Simulation summary

formula, symmetry, method, remark, result
TaNbB3, Cmcm, r²SCAN, "metallic, and in good metals electrons carry most of the heat", ratio of bulk modulus to shear modulus 1.32; longitudinal sound velocity 7.71 km s⁻¹; transverse sound velocity 4.74 km s⁻¹; mean sound speed 5.23 km s⁻¹; Debye temperature (Θ_D) 722 K; minimum lattice thermal conductivity κ_min 2.1 W/m·K
tetragonal SrPdTe, "I4₁md, #109", r2SCAN+rVV10, -, bulk modulus K 64 GPa
tetragonal Ba₂IrO₄, "I4₁/acd, #142", r²SCAN, -, modulus of elasticity in shear 51.2 GPa; elastic modulus (E) 135 GPa; Poisson's ratio (μ) 0.31; calculated density 8.16 g/cm^3; B 119 GPa; universal anisotropic index 0.31
triclinic C₃₂H₃₄N₄O₂, "P1̄, #2", r2SCAN+rVV10, -, ⟨q_Bader⟩(C) 0.04 e; ⟨q_Bader⟩(H) 0.04 e; ⟨q_Bader⟩(O) -0.55 e; ⟨q_Bader⟩(N) -0.44 e
triclinic CaCr₂(P₂O₇)₂, "P1, #1", r2SCAN+U, -, 24 component of the elastic stiffness tensor in Voigt notation -4.8 GPa; 25 component of the elastic stiffness tensor in Voigt notation 8.3 GPa; 26 component of the elastic stiffness tensor in Voigt notation 30.9 GPa; 34 component of the elastic stiffness tensor in Voigt notation -16.8 GPa; 35 component of the elastic stiffness tensor in Voigt notation 1.7 GPa; 36 component of the elastic stiffness tensor in Voigt notation 4.3 GPa
tetragonal SrSc₄Pd₅, "P4/mmm, #123", r²SCAN, -, (ρλ)_max (worst transport axis) 31.8 ×10⁻¹⁶ Ω m²
tetragonal BeCdGe₂As₄, "I4̄, #82", r²SCAN, -, minimum Be–As interatomic distance 2.30 Å; minimum Ge–As interatomic distance 2.43 Å; minimum Cd–As interatomic distance 2.59 Å
glassy Ge₀.₃₅As₀.₃₃Se₀.₃₂, -, r2SCAN+rVV10, a learned potential made the glass, mass density (ρ) 4.80 g/cm^3